Simulation summary

Tl(0001)/ZrSe<sub>3</sub> monolayer by r²SCAN+rVV10 (remark: the sheet didn't stay whole) → unrelaxed work of separation W<sub>sep</sub> 0.955 J m⁻², vertical distance between the monolayer and the surface 2.93 Å, contact work function 3.71 eV
Sc(10-10)/WS<sub>2</sub> monolayer by r²SCAN+rVV10 → unrelaxed work of separation W<sub>sep</sub> 1.798 J m⁻², vertical distance between the monolayer and the surface 1.883 Å, contact work function 3.704 eV, VL shift on addition of the two-dimensional layer 0.847 eV